Calculated properties

Calculations on C11H11ClFeSi [Cc] with r2SCAN+rVV10 shifted to the HSE06 gap yield an onset of direct absorption at 1 per μm of 5.04 eV, a computed onset above band gap of 0.01 eV, an onset of direct absorption at 10 per μm of 5.17 eV, a direct absorption at 589 nm of 0.00 per μm and an efficiency of an ideal solar cell 0.5 μm thick by direct absorption of 0.0 %.
With r²SCAN, we obtain for YAg5S4 [Immm] an energy above hull of 63 meV/atom, a cohesive energy of 3.67 eV/atom and a density of 5.97 g/cm³.
With PBEsol, we obtain for B3N2P [P3m1] a density of states within about 0.2 eV of the Fermi level of 0.064 states/eV per atom, a shear modulus (Hill average) of 188.8 GPa, a Young's modulus (Hill average) of 453.4 GPa, an elastic constant C11 of 462.7 GPa, an elastic constant C12 of 76.64 GPa and an elastic constant C13 of 146.0 GPa.
With r²SCAN, we obtain for Cs4O6RbRe [C2/m] an energy above hull of 5 meV/atom, a cohesive energy of 4.10 eV/atom, a density of 5.82 g/cm³ and a formation energy with spin-orbit coupling of -1.758 eV/atom.
With r2SCAN+rVV10, we obtain for Si0.81Al0.12Y0.07OxNy glass (N/(N+O) = 0.66) (remark: a learned potential made the glass) a harmonic heat capacity (500 K) of 0.893 J/(g K) and a harmonic heat capacity (600 K) of 0.954 J/(g K).
With r²SCAN, we obtain for CuRh5 [P4/mmm] an energy of formation of 0.04 eV per atom.
Calculations on KRbS3Sn [P-1] with r2SCAN+rVV10 yield a mean Bader charge (Rb) of 0.83 e, a mean Bader charge (K) of 0.83 e, a mean Bader charge (Sn) of 1.55 e and a mean Bader charge (S) of -1.07 e.
Calculations on a V_F^0 center (8-fold site) in CsF6LaPb [P3] (calculated in a cell of 27 atoms) with HSE06 yield a computed widest gap near the Fermi level of 4.079 eV, a computed gap between filled and empty levels of 1.331 eV, a net spin moment of the cell of 1 μB and a largest spin moment on one atom of 0.112 μB.
With PBEsol, we obtain for Ag2Hf2ScY [P-1] a volume of 21.2 Å³ per atom.
Calculations on the orthorhombic perovskite SRO (010)/cubic strontium titanate (100) interface with r2SCAN+rVV10 (remark: this method failed a lab check: work of separation) yield a work of separation of 3.17 J/m².
With r²SCAN, we obtain for AuZnZr [P-62m] an absorption of a small sphere in water (400 to 700 nm) of 14 μm²/μm³ and an absorption of a small sphere in water (700 to 1350 nm) of 3.6 μm²/μm³.
With r²SCAN, we obtain for Hg2In4Sn3 [I4/mmm] a net moment of 0.00 μB per atom.